* BaFe2S3 (space group Cmcm): PET-OMat-S (machine-learned potential) unit-cell volume 504.5 Å³, number of atoms in the cell 24
* TaFeCoPb (space group F-43m): PET-OMat-S (machine-learned potential) volume of the unit cell 244.9 Å³, number of atoms in the cell 16, volume per atom 15.31 Å³
* PtPdIn (space group C2/m): MACE-MPA-0 (machine-learned potential) unit cell volume 204.2 Å³, number of formula units Z 4
* K2SiAs2 (space group Ibam): DFT-r2SCAN unit cell volume 592.2 Å³, number of atoms in the cell 20
* orthorhombic CaMgSn (space group Pnma): DFT-r2SCAN conventional cell volume 323.0 Å³, number of formula units Z 4
* Sc3GaAl2N6 (space group Amm2): DFT-PBEsol volume of the conventional unit cell (Z = 2) 280.8 Å³
* cubic HfCu3S4 (space group P-43m): HISS volume of the unit cell 178.6 Å³, number of formula units Z 1, volume per atom 22.32 Å³
* rutile VO2 (space group P42/mnm): DFT-r2SCAN unit cell volume 58.34 Å³, number of formula units Z 2, volume per atom 9.724 Å³
* Ru2GeAl (space group P4/mmm): DFT-r2SCAN cell volume V (4 atoms) 53.39 Å³
* cubic LaCu4In (space group F-43m): WC unit-cell volume 388.4 Å³, number of formula units Z 4
* HgMg3Te4 (space group Amm2): DFT-HSE06 unit-cell volume (16 atoms) 546.2 Å³, volume per atom 34.14 Å³
* rhombohedral ordered Ga0.5Al0.5N (space group R-3m): DFT-PBE cell volume (hexagonal axes, 12 atoms) 109.6 Å³
* tetragonal Y2O2Te (space group I4/mmm): DFT-PBE unit cell volume 194.0 Å³, number of formula units Z 2, volume per atom 19.40 Å³
* tetragonal ordered Ca0.5Sr0.5O (space group P4/mmm): DFT (LDA) volume of the conventional unit cell (4 atoms) 65.87 Å³
* rhombohedral La2FeZnO6 (space group R-3): PET-OMat-S (machine-learned potential) cell volume V (hexagonal axes) 371.0 Å³, number of atoms in the cell 30
* monoclinic Ba6PdAg3 (space group P21/c): DFT-r2SCAN unit cell volume (20 atoms) 859.0 Å³
* rhombohedral Hf3ZrN3 (space group R3m): SevenNet-0 (machine-learned potential) unit cell volume (hexagonal axes) 283.3 Å³, number of atoms in the cell 21, volume per atom 13.49 Å³
* orthorhombic K4PtSe5 (space group Pmm2): r2SCAN+rVV10 volume of the conventional unit cell 274.2 Å³, number of atoms in the cell 10
* NaMgH3 (space group Pnma): DFT-r2SCAN unit-cell volume (20 atoms) 227.4 Å³
* PtSbTe (space group P3m1): r2SCAN+rVV10 unit-cell volume (Z = 1) 72.75 Å³
* SnGe (space group F-43m): DFT-PBE unit cell volume (8 atoms) 239.4 Å³
* MgMoPd6 (space group P4/mmm): DFT-r2SCAN unit cell volume (8 atoms) 119.5 Å³, volume per atom 14.94 Å³
* orthorhombic ordered Hf0.75Zr0.25N (space group Cmmm): MACE-MPA-0 (machine-learned potential) cell volume (16 atoms) 188.7 Å³
* monoclinic Sr7Ag24BeF48 (space group Cm): DFT-r2SCAN conventional cell volume (160 atoms) 2627 Å³